Calculations on monoclinic PbSnRh₁₀ (C2/m) with DFT (r2SCAN) yield a mean distance from Sn to its 12 nearest neighbours of 2.782 Å and a mean distance from Pb to its 12 nearest neighbours of 2.798 Å.